r²SCAN+rVV10 shifted to the HSE06 gap gives WMo3Se2S6 (P3m1) an ordinary index no at 589 nm (E ⊥ c) of 4.96 and a refractive index nc at 589 nm of 3.22.